Calculated properties

Crystal & Symmetry & Functional & Energy above hull (E_hull) [meV/atom] & Crystal binding energy relative to isolated atoms [eV per atom] & DOS at EF [per eV per atom] & Unrenormalised electronic heat capacity coefficient [mJ/(mol K²)] & Density ρ [g/cc] \\
\hline
CeMgGeH & P4/nmm & r2SCAN & 0.0 & 3.69 & 0.03 & 0.24 & 5.38 \\